Computed values

Crystal, Space group, Functional, Remark, Result
Pa2RhSb4, P-4m2, PBE, -, unit cell volume 177.0 Å³; number of atoms in the cell 7; volume per atom 25.28 Å³
tetragonal Au3Ni, I4/mmm, EAM (force field), -, unit cell volume 124.9 Å³; number of formula units Z 2; volume per atom 15.61 Å³
rhombohedral BiTeI (bismuth tellurium iodide), R3m, r2SCAN+rVV10, -, "unit cell volume (hexagonal axes, 9 atoms) 349.7 Å³"
trigonal Y2H2BrCl3, P3m1, r2SCAN+rVV10, -, cell volume V (8 atoms) 161.0 Å³
trigonal Sn3SiO8, P3, MACE-MPA-0+D3(BJ) (machine-learned potential), -, volume of the conventional unit cell 258.4 Å³; number of formula units Z 1
Hg7Zn24SnS32, Cm, r2SCANh, -, unit cell volume 2707 Å³; number of formula units Z 2
tetragonal Ga2Mn, P4/mmm, PBEsol, -, conventional cell volume 46.00 Å³; number of formula units Z 1
rhombohedral YCrO3 (yttrium orthochromite), R-3c, PET-OMat-S (machine-learned potential), -, "cell volume V (hexagonal axes, 30 atoms) 345.3 Å³"
NaCl-type magnesium selenide, -, PBEsol, -, cell volume (Z = 4) 161.7 Å³
monoclinic Ag2RhSr5, C2/c, r²SCAN, -, conventional cell volume (Z = 4) 1140 Å³
tetragonal Mg2Ca7SrBa2, I4mm, MACE-MPA-0 (machine-learned potential), -, conventional cell volume 1025 Å³; number of atoms in the cell 24
tetragonal MgK2H2F2, I4/mmm, SevenNet-l3i5 (machine-learned potential), -, unit cell volume (14 atoms) 235.4 Å³
monoclinic Ga10Ru4CaSr, C2/m, PBEsol, -, unit cell volume 570.0 Å³; number of formula units Z 2; volume per atom 17.81 Å³
tetragonal VOF2 (vanadium(IV) oxyfluoride), P4/nmm, r2SCAN+U, -, unit cell volume 110.6 Å³; number of atoms in the cell 8
monoclinic BiAlCa2O6, P21/c, PBEsol, -, cell volume V (Z = 2) 234.2 Å³
trigonal Sn3S5Se, P3m1, rVV10, doubtful: it relaxed to a cell whose proportions differ from the given one's by over 8%, volume of the conventional unit cell 209.9 Å³; number of formula units Z 1
tetragonal NiCo4, I4/m, PET-OMat-S (machine-learned potential), -, cell volume V 108.3 Å³; number of atoms in the cell 10
orthorhombic AlAg7Ba, Imm2, r²SCAN, -, unit cell volume (18 atoms) 401.8 Å³
beta-calcium tetrahydroborate, P42/m, r²SCAN, -, cell volume (22 atoms) 195.6 Å³
cubic PbPtTi, F-43m, r2SCAN0, -, unit cell volume (12 atoms) 243.3 Å³
triclinic Eu2GeO7C, P-1, r²SCAN, -, unit cell volume (22 atoms) 276.1 Å³; volume per atom 12.55 Å³
elpasolite ScNaK2F6, -, r²SCAN, -, conventional cell volume (Z = 4) 598.4 Å³
rhombohedral HfCaO2F2, R3m, WC, -, "volume of the unit cell (hexagonal axes, 18 atoms) 217.0 Å³"
monoclinic Na2SiSe3, P21/c, HSE06, -, volume of the conventional unit cell 640.6 Å³; number of atoms in the cell 24